Calculated properties

At the r²SCAN level, Fe3Ga4 (C2/m) (calculated at 600 K) shows a cubic force at classical thermal amplitudes (% of harmonic) of 25, a percentage share of four-phonon interactions in the scattering of heat-conducting phonons of 13 and a coherence contribution to lattice thermal conductivity in percent of 40. At the r2SCAN+U level, MnSnGeO6 (P4_2nm) shows an electric field gradient Vzz at Mn of -1.01 ×10²¹ V/m², an asymmetry parameter η of the Mn EFG tensor of 0.39, a Mn quadrupolar coupling constant CQ (absolute value) of 8.04 MHz, a highest-frequency Mn NQR line of 2.34 MHz, an electric field gradient Vzz at Sn of -5.03 ×10²¹ V/m² and an asymmetry parameter η of the Sn EFG tensor of 0.94. According to r²SCAN, Ac3O4Br (Cmcm) has an electron effective mass me* along the a direction of 0.34 m_e, an electron effective mass along [001] of 0.36 m_e and a conduction-band effective mass along b of 0.44 m_e. According to r²SCAN, LuOs2Al10 (Cmcm) has a second-order elastic constant C11 of 247 GPa, a second-order elastic constant C12 of 65.8 GPa, a second-order elastic constant C13 of 69.0 GPa, a second-order elastic constant C22 of 290 GPa, a second-order elastic constant C23 of 68.9 GPa and a second-order elastic constant C33 of 248 GPa. According to LDA, CoCu (R-3m) (pressurized to 10 GPa) has a computed E_gap of 0.00 eV. At the r2SCAN+rVV10 level, TlAlS2 (C2/c) shows a highest lattice vibrational frequency of 509 cm-1, a maximum longitudinal phonon frequency at the Gamma point of 509 cm-1, a centroid of the phonon DOS of 208 cm-1, a Debye characteristic temperature from the first moment of the phonon spectrum of 400 K, a largest phonon band gap of 85 cm-1 and a ZPVE of 38.8 meV per atom. According to r2SCAN+U, the (110) surface of CrVO4-type titanium(III) phosphate (P termination above O, from the bulk band edges) has a surface ionization potential of 6.16 eV. At the a learned potential level, a-Sr22.8Si17.4Sc4.5O37.7N17.7 shows a specific mass of 3.848 g cm⁻³, a total atomic number density of 65.574 atoms/nm³ and a mean cation co-ordination number of 5.471. At the r²SCAN level, MnCo5Al4 (P4/mmm) shows an abs. cross section per particle volume (small sphere in water, 400–700 nm) of 15 μm²/μm³ and an abs. cross section per particle volume (small sphere in water, 700–1350 nm) of 6.0 μm²/μm³. According to r²SCAN, Zr3Cu4Si6 (I4/mmm) (remark: metallic, and in good metals electrons carry most of the heat) has a bulk modulus divided by modulus of rigidity of 1.51, a speed of sound (longitudinal) of 6.70 km/s, a shear-wave speed cs of 3.97 km/s, an average sound velocity of 4.40 km/s, a Debye temp. of 532 K and a lower limit of lattice thermal conductivity of 1.3 W/m·K. At the r2SCAN+rVV10 level, the InOCl homobilayer (remark: this method failed a lab check: normal stiffness) shows a layer-breathing force constant per unit area (Kz) of 33.7 GPa/nm. According to PBEsol, NaLi2TaO4 (C2/m) has a formation energy from the elements of -2.39 eV atom⁻¹.